Computed values

Pt7Pd (Fm-3m, No. 225) by HSE06 hybrid DFT (remark: doubtful: it includes the strain energy of another functional's geometry) -> E_f -0.02 eV/atom
Lu8CNO6 (Fm-3m, No. 225) by DFT (PBEsol) -> E_f -2.51 eV/atom
Fr2AmF7 (C2/c, No. 15) by r2SCAN meta-GGA -> E_f -3.08 eV/atom
CdZn3SiO6 (R3m, No. 160) by r2SCAN+D3(BJ) -> E_f -1.56 eV/atom